DFT results

[r²SCAN] Pt6MnW (P4/mmm): field gradient Vzz (W) = 2.74 ×10²¹ V/m², field gradient's asymmetry (W) = 0.05, field gradient Vzz (Mn) = 1.33 ×10²¹ V/m², field gradient's asymmetry (Mn) = 0.04, quadrupole coupling size (Mn) = 10.6 MHz, highest NQR line (Mn) = 3.17 MHz